At the r2SCAN+D3(BJ) level, YCl (R-3m, rhombohedral) shows a unit-cell volume (hexagonal axes) of 335.5 Å³, a number of formula units Z of 6 and a volume per atom of 27.96 Å³.
According to HSE06 hybrid DFT, SnGa3IrScY2Ge (Pm, monoclinic) has a unit-cell volume of 178.7 Å³ and a number of atoms in the cell of 9.
At the vdW-DF2 level, ZnLiP (Cmc21, orthorhombic) shows a unit-cell volume (12 atoms) of 202.7 Å³.
According to DFT (PBEsol), antifluorite Na2Te has a unit-cell volume (12 atoms) of 381.8 Å³ and a volume per atom of 31.82 Å³.
At the MS2 level, half-Heusler LiCdP (F-43m) shows a unit-cell volume of 223.1 Å³ and a number of formula units Z of 4.
At the HSE06 hybrid DFT level, NbTiO4 (Cmmm, orthorhombic) shows a unit-cell volume (12 atoms) of 131.4 Å³ and a volume per atom of 10.95 Å³.
According to SevenNet-l3i5 (machine-learned potential), Ir3PdGe2Si2 (Pm, monoclinic) has a unit-cell volume (8 atoms) of 121.9 Å³ and a volume per atom of 15.24 Å³.
According to rev-vdW-DF2, SnSe2 (P21/c, monoclinic) has a unit-cell volume (12 atoms) of 362.9 Å³.
At the r2SCAN meta-GGA level, Ga2TaZr3N2 (P3m1, trigonal) shows a unit-cell volume of 123.8 Å³ and a number of formula units Z of 1.
At the r2SCAN meta-GGA level, Sn2AuCo (P-3m1, trigonal) shows a unit-cell volume (Z = 1) of 77.48 Å³.
According to r2SCAN meta-GGA, YGd2H4 (R-3m, rhombohedral) has a unit-cell volume (hexagonal axes) of 329.1 Å³ and a number of formula units Z of 3.
According to DFT (PBEsol), Cu2OSe (P3m1, trigonal) has a unit-cell volume of 176.1 Å³ and a number of atoms in the cell of 12.
According to SevenNet-0 (machine-learned potential), MnSiO4 (Cmmm, orthorhombic) has a unit-cell volume of 106.3 Å³, a number of formula units Z of 2 and a volume per atom of 8.855 Å³.
According to DFT (PBEsol), CrAs2 (P-6m2, hexagonal) has a unit-cell volume (Z = 1) of 50.22 Å³.
According to r2SCAN+rVV10, MgAl2S4 (R-3m) has a unit-cell volume (hexagonal axes, Z = 3) of 430.9 Å³ and a volume per atom of 20.52 Å³.
At the r2SCAN meta-GGA level, V5S8 (P63/mmc, hexagonal) shows a unit-cell volume (26 atoms) of 426.9 Å³.
At the HSE06+D3 level, BiSCl (P21/m, monoclinic) shows a unit-cell volume (6 atoms) of 174.8 Å³ and a volume per atom of 29.14 Å³.
According to r2SCAN meta-GGA, NpOs2Si2 (I4/mmm) has a unit-cell volume (10 atoms) of 168.7 Å³.
At the r2SCAN+rVV10 level, BeBF5 (Cc, monoclinic) shows a unit-cell volume (28 atoms) of 316.1 Å³.
At the HSE06 hybrid DFT level, SiGe2 (Cm, monoclinic) shows a unit-cell volume (Z = 4) of 262.6 Å³ and a volume per atom of 21.88 Å³.
According to DFT (PBEsol), SnAg2BaSe2STe (P1, triclinic) has a unit-cell volume (8 atoms) of 222.0 Å³.
At the PBE+U level, Cr3KSi2O9 (Cmcm, orthorhombic) shows a unit-cell volume of 769.2 Å³ and a number of formula units Z of 4.
At the r2SCAN meta-GGA level, Cd3Pb4TeS2Se4 (Cm, monoclinic) shows a unit-cell volume (Z = 2) of 765.9 Å³.
According to r2SCAN meta-GGA, CuInAl3GaS8 (R3m) has a unit-cell volume (hexagonal axes, Z = 3) of 782.2 Å³.
At the r2SCAN meta-GGA level, SrCuAs (P63/mmc) shows a unit-cell volume of 134.1 Å³, a number of formula units Z of 2 and a volume per atom of 22.36 Å³.
According to r2SCAN meta-GGA, PtIr2Co3Ti2 (C2/m, monoclinic) has a unit-cell volume (16 atoms) of 208.3 Å³.
According to r2SCAN meta-GGA, Ni3IrTi4Si4 (Pm, monoclinic) has a unit-cell volume of 160.3 Å³, a number of atoms in the cell of 12 and a volume per atom of 13.36 Å³.
According to r2SCAN+U, Mo2CaO4 (Cmcm, orthorhombic) has a unit-cell volume of 335.7 Å³, a number of formula units Z of 4 and a volume per atom of 11.99 Å³.
At the HSE06 hybrid DFT level, GaHg2AgSe4 (I-42m, tetragonal) shows a unit-cell volume (16 atoms) of 436.0 Å³.
According to r2SCAN meta-GGA, HfZrTiNi2Pd2As4 (Pm) has a unit-cell volume (Z = 1) of 182.7 Å³.
According to r2SCAN meta-GGA, Bi2Sr3O8 (R-3m, rhombohedral) has a unit-cell volume (hexagonal axes, Z = 3) of 661.7 Å³.
According to r2SCAN meta-GGA, NiLuLiGe (F-43m, cubic) has a unit-cell volume of 233.9 Å³ and a number of formula units Z of 4.